Calculated properties

Compound, Symmetry, Method, Square root of the per-axis mean-square displacement (MSD) of Ag at 0 K [Å], Square root of the per-axis mean-square displacement (MSD) of Sc at 0 K [Å], Square root of the per-axis mean-square displacement (MSD) of Zr at 0 K [Å], Square root of the per-axis mean-square displacement (MSD) of S at 0 K [Å]
AgScZrS4, Imma, r2SCAN, 0.047, 0.049, 0.042, 0.051